DFT results

* Pr2Ni5B4 [C2/m]: r2SCAN (remark: 4f moments left out) net moment per formula unit 0.00 μB